With r2SCAN, we obtain for orthorhombic Mg2Rh5B4 (No. 69) a σ_abs/V for a small spherical nanoparticle in water at λ = 400–700 nm of 17 μm²/μm³ and a σ_abs/V for a small spherical nanoparticle in water at λ = 700–1350 nm of 5.1 μm²/μm³. With r2SCAN, we obtain for orthorhombic VMo2Al (No. 40) a σ_abs/V for a small spherical nanoparticle in water at λ = 400–700 nm of 9.0 μm²/μm³ and a σ_abs/V for a small spherical nanoparticle in water at λ = 700–1350 nm of 3.4 μm²/μm³. With r2SCAN, we obtain for monoclinic ScZr2 (No. 12) a σ_abs/V for a small spherical nanoparticle in water at λ = 400–700 nm of 13 μm²/μm³ and a σ_abs/V for a small spherical nanoparticle in water at λ = 700–1350 nm of 4.5 μm²/μm³. With r2SCAN, we obtain for orthorhombic NiRh3Ga4 (No. 69) a σ_abs/V for a small spherical nanoparticle in water at λ = 400–700 nm of 18 μm²/μm³ and a σ_abs/V for a small spherical nanoparticle in water at λ = 700–1350 nm of 7.1 μm²/μm³. With r2SCAN, we obtain for cubic Sr2PtScO6 (No. 225) a σ_abs/V for a small spherical nanoparticle in water at λ = 400–700 nm of 2.6 μm²/μm³ and a σ_abs/V for a small spherical nanoparticle in water at λ = 700–1350 nm of 2.7 μm²/μm³. Calculations on tetragonal Ni2PtZn (No. 139) with r2SCAN yield a σ_abs/V for a small spherical nanoparticle in water at λ = 400–700 nm of 17 μm²/μm³ and a σ_abs/V for a small spherical nanoparticle in water at λ = 700–1350 nm of 3.6 μm²/μm³. With r2SCAN, we obtain for CaLa4Y3S8 (R-3m) a σ_abs/V for a small spherical nanoparticle in water at λ = 400–700 nm of 49 μm²/μm³ and a σ_abs/V for a small spherical nanoparticle in water at λ = 700–1350 nm of 9.6 μm²/μm³. Calculations on rhombohedral LaZrP2 (No. 166) with r2SCAN yield a σ_abs/V for a small spherical nanoparticle in water at λ = 400–700 nm of 12 μm²/μm³ and a σ_abs/V for a small spherical nanoparticle in water at λ = 700–1350 nm of 13 μm²/μm³. Calculations on orthorhombic YCoSn2 (No. 71) with r2SCAN yield a σ_abs/V for a small spherical nanoparticle in water at λ = 400–700 nm of 12 μm²/μm³ and a σ_abs/V for a small spherical nanoparticle in water at λ = 700–1350 nm of 5.9 μm²/μm³. Calculations on BaNi2Bi2 (I4/mmm) with r2SCAN yield a σ_abs/V for a small spherical nanoparticle in water at λ = 400–700 nm of 20 μm²/μm³ and a σ_abs/V for a small spherical nanoparticle in water at λ = 700–1350 nm of 8.1 μm²/μm³. With r2SCAN, we obtain for hexagonal Mg2Co3Si (No. 194) a σ_abs/V for a small spherical nanoparticle in water at λ = 400–700 nm of 16 μm²/μm³ and a σ_abs/V for a small spherical nanoparticle in water at λ = 700–1350 nm of 4.0 μm²/μm³. With r2SCAN, we obtain for Ra2Ge (Pnma) a σ_abs/V for a small spherical nanoparticle in water at λ = 400–700 nm of 16 μm²/μm³ and a σ_abs/V for a small spherical nanoparticle in water at λ = 700–1350 nm of 2.9 μm²/μm³.